DFT results

Crystal; Symmetry; System; Method; Highest power factor over relaxation time (300 K) [×10¹⁰ W/(m K² s)]; Highest power factor over relaxation time (600 K) [×10¹⁰ W/(m K² s)]; Highest power factor over relaxation time (900 K) [×10¹⁰ W/(m K² s)]
Ca₂MgAs₂; Cmc2₁, no. 36; negative charge carriers (e⁻); HSE06 + SOC; 4.5; 14; 26
Sr₂MgCrN₄; Pmmn, no. 59; negative charge carriers (e⁻); HSE06 + SOC; 8.2; 17; 26